{"compound": "BaPd2SbP", "space_group": "I4/mmm", "method": "DFT-r2SCAN", "rigidity modulus [GPa]": 41.5, "Young's modulus (Y) [GPa]": 105, "Poisson's ratio (μ)": 0.27, "mass density [g/cm3]": 7.51, "hydrostatic bulk modulus [GPa]": 76.6, "Ranganathan–Ostoja-Starzewski anisotropy index": 0.10}
{"compound": "Pd4Cu3Au", "space_group": "Pmma", "method": "DFT-r2SCAN", "⟨ε2^inter⟩ (800–2500 nm)": 38}
{"compound": "ordered RuSe0.25S1.75", "space_group": "R3", "method": "DFT-r2SCAN", "mass density [g/cm3]": 6.42, "E_compound − E_competing phases [meV atom⁻¹]": 17, "E_coh [eV/atom]": 4.68}
{"compound": "B5Bi2As2Sb", "space_group": "R3m", "method": "DFT-r2SCAN", "a-axis lattice constant [angstrom]": 3.653, "c [angstrom]": 44.87, "mass density [g/cm3]": 7.145, "mean NN distance [angstrom]": 2.169, "distance from antimony to the closest atom in its first coordination shell [angstrom]": 2.244, "first-shell Sb bond distance (max.) [angstrom]": 2.249}